Formula	Symmetry	System	Theory	Result
Co3PtN	Pm-3m, #221	-	PBEsol+DMFT	electronic heat capacity coefficient γ 95.50 mJ/(mol K²)
W2Mo	Cmcm, #63	(001) face, 6.7 Å thick	PBEsol+DMFT	electronic heat capacity coefficient γ 6.288 mJ/(mol K²)
NaAlSe2	I4/mcm, #140	element: Na	r2SCAN, harmonic	ratio of the lowest phonon gap's upper edge to its lower (1 if there is no gap) by r2SCAN 1.37; zero-point energy by r2SCAN 31.8 meV per atom; vibrational entropy at 298 K by r2SCAN 144.4 J/(mol K); mean frequency of Na's vibrations by r2SCAN 102 cm⁻¹; mean force constant of Na by r2SCAN 16 N/m; root-mean-square displacement of Na along one axis at 0 K by r2SCAN 0.0916 Å
CoSn8	P-62m, #189	-	r²SCAN	energy above hull 177 meV/atom; cohesive energy 3.25 eV/atom; states at Fermi level 0.53 per eV per atom; unenhanced Sommerfeld coefficient 11.25 mJ/(mol K²); density 7.38 g/cm³; formation energy with spin-orbit coupling 0.182 eV/atom
Cs2HgSiTe4	C2, #5	-	r2SCAN+rVV10, harmonic	ratio of the lowest phonon gap's upper edge to its lower (1 if there is no gap) by r2SCAN 2.2; zero-point energy by r2SCAN 19.0 meV per atom; vibrational entropy at 298 K by r2SCAN 420.0 J/(mol K)
Ti3PN2	P6_3/mmc, #194	-	r²SCAN	energy above hull 88 meV/atom; cohesive energy 6.15 eV/atom; states at Fermi level 0.64 per eV per atom; unenhanced Sommerfeld coefficient 9.00 mJ/(mol K²); density 5.01 g/cm³
Fe2Ir9Zn	P4/mmm, #123	-	r²SCAN	energy above hull 79 meV/atom; cohesive energy 6.29 eV/atom; states at Fermi level 0.81 per eV per atom; unenhanced Sommerfeld coefficient 22.9 mJ/(mol K²); density 19.01 g/cm³; formation energy with spin-orbit coupling -0.054 eV/atom
Hf4PdC3	R-3m, #166	-	r²SCAN	energy above hull 57 meV/atom; cohesive energy 7.50 eV/atom; states at Fermi level 0.37 per eV per atom; unenhanced Sommerfeld coefficient 6.88 mJ/(mol K²); density 12.59 g/cm³; formation energy with spin-orbit coupling -0.952 eV/atom
Heusler ScCu2In	Fm-3m	-	GGA-PBEsol	lowest optical phonon at the zone centre (negative if imaginary) 123.5 cm⁻¹; mean linear thermal expansion coefficient at 300 K 14.81 10⁻⁶/K; mean Grüneisen parameter at 300 K 1.947; heat capacity at constant pressure at 300 K 98.68 J/(mol K); entropy at 298.15 K 146.32 J/(mol K)
Cu2InSe3	Cc, #9	-	r²SCAN	energy above hull 0.0 meV/atom; cohesive energy 3.41 eV/atom; states at Fermi level 0.47 per eV per atom; unenhanced Sommerfeld coefficient 6.72 mJ/(mol K²); density 5.77 g/cm³
aluminate sodalite Sr4Al6O12Se	-	-	r²SCAN	vibrational entropy (50 K) 51 J/(mol K); vibrational entropy (100 K) 150 J/(mol K); vibrational entropy (200 K) 331 J/(mol K); vibrational entropy (298 K) 481 J/(mol K); vibrational entropy (600 K) 810 J/(mol K); vibrational entropy (1000 K) 1083 J/(mol K)
ordered Si0.75Ge0.25O2	C2, #5	-	PET-OMAD-S (machine-learned potential)	mean linear thermal expansion coefficient at 300 K 22.61 10⁻⁶/K; mean Grüneisen parameter at 300 K 0.526; heat capacity at constant pressure at 300 K 48.09 J/(mol K); entropy at 298.15 K 50.13 J/(mol K)